| Formula | Symmetry | Method | Remark | Result |
|---|---|---|---|---|
| Cr<sub>2</sub>TaNbO<sub>8</sub> | No. 44 | PBEsol | - | unit cell volume 257.3 Å³; number of formula units Z 2 |
| Zr<sub>2</sub>AgGa | No. 25 | PET-MAD-S 1.6 (machine-learned potential) | doubtful | unit cell volume 77.36 Å³; number of atoms in the cell 4; volume per atom 19.34 Å³ |
| RbSc<sub>4</sub>Zr<sub>3</sub>N<sub>8</sub> | No. 12 | r2SCAN | - | unit cell volume (Z = 6) 1220 Å³ |
| Sr<sub>3</sub>ScSn<sub>6</sub> | No. 167 | r2SCAN | - | unit cell volume (hexagonal axes, Z = 6) 1814 Å³ |